Calculated properties

We ran PBE on PtMgGe in No. 216 and found that its heat of formation is -0.58 eV/atom.